* glassy 75SnO2–19Ga2O3–6ZnO (mol%): r²SCAN (remark: a learned potential made the glass) static relative permittivity εr 14.040
* Rb2WSe4 (space group Pnma): r2SCAN+rVV10 shifted to the HSE06 gap real part of the refractive index for E ∥ a at 589 nm 2.73, refractive index n along [010] at λ = 589 nm 3.01, n (E ∥ c, λ = 589 nm) 2.91